Q: What does GGA-PBEsol give for HfNbTi2O8 (space group C2/m) (remark: another spin order may be lower)?
A: The magnetic moment is 0.66 μB/formula unit.

Task: estimate the rVV10 result for Pd3Au2CoSn2 (space group Pmm2) (remark: not the ground state).
Answer: magnetic moment 1.36 μB per formula unit